CaFe₂O₄ (No. 227) by r²SCAN+U -> electron effective mass m* 15.00 m0
BaScSe₂ (No. 166) by r2SCAN meta-GGA -> softest optical mode frequency at q = 0 (negative if unstable) 103.2 cm⁻¹, basal-plane resistivity due to electron-phonon scattering at 300 K 26.26 μΩ cm, phonon-limited electrical resistivity ρc at 300 K 28.82 μΩ cm, electron-phonon mass enhancement parameter λ 0.287, electronic mean free path ℓ at 300 K 7.235 nm
Ba2PdCuBi2 (P-6m2) by r²SCAN+rVV10 (remark: metallic, and in good metals electrons carry most of the heat) -> B/G ratio 2.03, longitudinal wave speed cL 3.23 km/s, shear-wave speed cs 1.76 km/s, mean sound velocity vm 1.96 km/s, Debye temperature TD 186 K, glass limit of κ_lat 0.38 W/m·K
Y₃ScZn₈ (No. 160) by r2SCAN meta-GGA -> DOS at the Fermi level 0.58 per eV per atom
tetragonal YTaO₄ (No. 88), (1 0 1) surface, outermost layer O, subsurface Y, from the bulk band edges by HSE06 hybrid DFT -> E_vac − E_VBM 6.46 eV
SrAl₄O₇ (No. 15), (1 1 1) surface by r2SCAN meta-GGA -> γ_surf 1.28 J/m^2
Cr3Si-type Nb₃Pt by r2SCAN meta-GGA -> DOS within ~0.2 eV of EF 1.263 states/eV per atom, VRH shear modulus G 88.40 GPa, modulus of elasticity (Hill average) 233.6 GPa, C11 398.6 GPa, C12 126.9 GPa, C44 65.84 GPa
Ba₄OF₆ (No. 137), at 300 K by r2SCAN meta-GGA -> a-axis phonon thermal conductivity κph 4.3 W/m·K, lattice thermal conductivity κl in the b direction 4.3 W/m·K, lattice thermal conductivity along [001] 3.7 W/m·K
CaNiC (P42/mmc) by r2SCAN meta-GGA -> mass per unit volume 3.89 g/cm³, formation energy with respect to competing phases 192 meV atom⁻¹, energy of cohesion 4.83 eV per atom
SrAg2S2 (P-3m1) by PET-MAD-S 1.6 (machine-learned potential) -> softest optical mode frequency at q = 0 (negative if unstable) 64.75 cm⁻¹
BaAg₂CrS₄ (No. 23) by r2SCAN meta-GGA -> electric field gradient Vzz at Cr 2.19 ×10²¹ V/m², EFG asymmetry parameter η at the Cr site 0.31, Cr quadrupolar coupling constant CQ (absolute value) 7.93 MHz, maximum chromium nuclear quadrupole resonance (NQR) frequency 4.03 MHz, electric field gradient Vzz at S -6.06 ×10²¹ V/m², EFG asymmetry parameter η at the S site 0.28
ScInF₆ (No. 148), (10-14) surface, outermost layer 2 F, subsurface ScInF₂ by r2SCAN meta-GGA -> calculated band gap at the surface 5.38 eV
a-Co₆₂Y₈Si₆P₂₄ by r2SCAN meta-GGA (remark: a learned potential made the glass; this method failed its lab check) -> phononic thermal conductivity kph at 300 K 0.69 W/m·K
fluorite-type PtSn₂ by optB88-vdW -> softest optical mode frequency at q = 0 (negative if unstable) 112.8 cm⁻¹
Tl₂SnP₂S₆ (No. 164) by HSE06 hybrid DFT -> minimum vertical separation between the two lowest conduction bands near the CBM (HSE06, up to 5 eV) 1.46 eV, average effective mass of the heavier carrier (HSE06) 0.662 m0
AgAu₃Hg₄S₄ (No. 2) by mTASK -> calculated minimum direct energy gap 1.855 eV
PbGe₃Se₄ (No. 6) by r²SCAN+rVV10 -> modulus of rigidity 21 GPa, Young modulus 51 GPa
rutile VO2 (P42/mnm), (001) surface, 7.0 Å film by DFT-LDA (remark: doubtful: the result may owe much to the strain of another method's geometry) -> vacuum work function 4.61 eV [experiment: VO2 (P21/c): work function = 4.81 eV]
ScPd₆Ga (No. 65) by r2SCAN meta-GGA -> plasma frequency 3.72 eV, root-mean-square Fermi velocity 4.27 ×10⁵ m/s, λ × ρ0 18.0 ×10⁻¹⁶ Ω m², ωp,min 3.25 eV, plasma frequency along the direction where it is highest 3.99 eV, resistivity–mean free path product along the best axis 15.0 ×10⁻¹⁶ Ω m²
Hf₂NbS₅Te (No. 8), -0.5% uniaxial strain along [100] by v2-sregTM -> DOS within ~0.2 eV of EF 0.390 states/eV per atom
B1 CdS, at 7.5 GPa by r2SCAN meta-GGA -> calculated minimum direct energy gap 2.904 eV [experiment: CdS (wurtzite, P63mc) at ambient pressure: band gap = 2.42 eV (at Γ)]
CoBi3 (P21/c), (001) surface, ending in Bi over Bi and CoBi by r²SCAN+rVV10 -> site-projected magnetic moment of the outermost Co atoms 0.60 μ_B
InSbO₄ (No. 14), Sbᵢ center by HSE06 hybrid DFT (remark: further charges may be stable) -> (0/+) CTL above the VBM 2.71 eV, (0/+) CTL below the CBM 0.02 eV
BiN₂F₅ (No. 71) by r²SCAN+rVV10 -> lattice vibrational free energy at 50 K 57 meV atom⁻¹, lattice vibrational free energy at 100 K 51 meV atom⁻¹, lattice vibrational free energy at 200 K 30 meV atom⁻¹, lattice vibrational free energy at 298 K 0.0 meV atom⁻¹, lattice vibrational free energy at 600 K -132 meV atom⁻¹, lattice vibrational free energy at 1000 K -363 meV atom⁻¹